Simulation summary

Crystal & Symmetry & Theory & Remark & Result \\
\hline
ScV$_2$O$_6$ & Cm & r2SCAN+U & - & conventional cell volume (Z = 2) 202.0 Å³ \\
MoNb$_3$C$_2$N$_2$ & P4/mmm & r2SCAN-L & - & conventional cell volume (8 atoms) 86.80 Å³ \\
Mg$_6$Ni & P$\bar{1}$ & r²SCAN & - & conventional cell volume (14 atoms) 274.4 Å³ \\
wurtzite BeTe & - & GFN1-xTB (tight binding) & - & conventional cell volume 85.67 Å³; number of formula units Z 2 \\
BaS$_7$ & C2 & r²SCAN & - & conventional cell volume 461.6 Å³; number of formula units Z 2; volume per atom 28.85 Å³ \\
HfZrGe2O8 & I-4 & MACE-MPA-0 (machine-learned potential) & - & conventional cell volume 257.2 Å³; number of formula units Z 2 \\
Rb$_2$VCl$_3$F & Immm & r2SCAN+D3(BJ) & not the ground state & conventional cell volume (14 atoms) 345.4 Å³ \\
LiMnSi$_2$O$_6$ & P2$_1$/c & r2SCAN+U & - & conventional cell volume (Z = 4) 411.2 Å³ \\
Sn$_3$GeTe$_8$ & P2/m & PBE+D3 & - & conventional cell volume 364.4 Å³; number of formula units Z 1 \\
Sn$_3$SeS$_2$ & C2/m & N12 & - & conventional cell volume 298.3 Å³; number of formula units Z 2 \\
La$_2$S$_2$Po & C2/m & DFT-LDA & - & conventional cell volume 296.1 Å³; number of formula units Z 2 \\
SbGaSO$_6$ & P312 & r²SCAN & - & conventional cell volume (Z = 1) 98.19 Å³; volume per atom 10.91 Å³ \\
K$_4$Sn$_3$Nb$_8$O$_{24}$ & R3m & r²SCAN & - & conventional cell volume (hexagonal axes) 1555 Å³; number of atoms in the cell 117 \\
KLaS$_2$ & P6$_3$/mmc & BEEF-vdW & - & conventional cell volume (Z = 2) 239.4 Å³; volume per atom 29.92 Å³ \\
Hf$_3$Zr$_2$FeSn$_3$ & P6$_3$/mcm & r²SCAN & - & conventional cell volume 373.5 Å³; number of formula units Z 2 \\
NiCuP$_2$ & P$\bar{3}$m1 & mBEEF & - & conventional cell volume 52.47 Å³; number of atoms in the cell 4 \\
NaCuSe & P$\bar{6}$m2 & GGA-PBEsol & - & conventional cell volume 60.36 Å³; number of formula units Z 1 \\
ScPt$_6$In & P4/mmm & vdW-DF2 & - & conventional cell volume (8 atoms) 144.3 Å³; volume per atom 18.04 Å³ \\
YPd$_3$P & I4mm & HSE & - & conventional cell volume (10 atoms) 172.5 Å³ \\
fcc Au & - & BLYP & - & conventional cell volume (4 atoms) 78.13 Å³ \\
Zr2OsPtBi2 & I-42d & r²SCAN & - & conventional cell volume (24 atoms) 542.4 Å³ \\
Co$_8$(HPO$_2$Cl)(H$_2$PO$_2$)$_7$Cl$_8$·8H$_2$O & P1 & r2SCAN+U+rVV10 & - & conventional cell volume 947.2 Å³; number of atoms in the cell 80 \\
CuBGe$_4$N$_4$ & P$\bar{4}$3m & GGA-PBEsol & doubtful: two programs disagree under PBEsol & conventional cell volume 268.9 Å³; number of formula units Z 1 \\
1T-TaTe$_2$ & P$\bar{3}$m1 & r2SCAN+rVV10 & - & conventional cell volume (Z = 1) 82.38 Å³ \\
LiAlSe2 & I-42d & HSE & - & conventional cell volume 371.0 Å³; number of atoms in the cell 16 \\
Cs$_2$TcI$_5$Br & I4mm & r2SCAN+rVV10 & - & conventional cell volume (Z = 2) 719.3 Å³; volume per atom 39.96 Å³ \\
ordered Mg$_{0.4}$Hg$_{0.4}$Zn$_{0.2}$Se & R3m & r²SCAN & - & conventional cell volume (hexagonal axes, 30 atoms) 804.4 Å³; volume per atom 26.81 Å³ \\
BaPbSO$_6$ & P312 & HSE & - & conventional cell volume 130.4 Å³; number of formula units Z 1 \\
VO2 & C2/m & r2SCAN+U & - & conventional cell volume (Z = 6) 173.0 Å³; volume per atom 9.610 Å³ \\
HfTi2Ru3 & P4/mmm & PET-OMAD-S (machine-learned potential) & - & conventional cell volume 89.53 Å³; number of atoms in the cell 6; volume per atom 14.92 Å³ \\
CaGaSn & P63/mmc & PET-MAD-S 1.6 (machine-learned potential) & - & conventional cell volume (Z = 4) 306.4 Å³ \\
ScIr$_3$B$_2$ & P6/mmm & GGA-PBE & - & conventional cell volume (6 atoms) 78.30 Å³; volume per atom 13.05 Å³ \\